First-principles data

At the DFT (r2SCAN) level, Sc$_2$W$_3$O$_{12}$ (space group P2/c, no. 13) shows a cell volume V (Z = 2) of 409.7 Å³.
According to DFT (PBEsol), In$_4$Al$_2$As$_5$Sb (space group P1, no. 1) (remark: doubtful: it relaxed to a cell whose proportions differ from the given one's by over 8%) has a volume of the unit cell of 328.3 Å³ and a number of formula units Z of 1.
At the optB88-vdW level, Sc$_2$TaNbO$_8$ (space group P2, no. 3) shows a unit cell volume of 141.6 Å³ and a number of formula units Z of 1.
At the DFT (PBEsol) level, Ni3Si (space group I4/mmm) shows a cell volume (Z = 4) of 166.5 Å³ and a volume per atom of 10.40 Å³.
At the DFT (r2SCAN) level, V$_2$Pd$_2$C (space group R-3m, no. 166) shows a unit-cell volume (hexagonal axes, 15 atoms) of 185.4 Å³ and a volume per atom of 12.36 Å³.
According to DFT (r2SCAN), MnPd$_3$Sn (space group C2/c, no. 15) has a unit cell volume of 320.0 Å³ and a number of atoms in the cell of 20.
According to r2SCAN+rVV10, K$_4$Np$_3$PuS$_8$ (space group R-3m, no. 166) has a volume of the conventional unit cell (hexagonal axes, Z = 3) of 1294 Å³.
According to DFT (r2SCAN), RaAgPoF (space group P4/nmm, no. 129) has a volume of the conventional unit cell (Z = 2) of 221.3 Å³.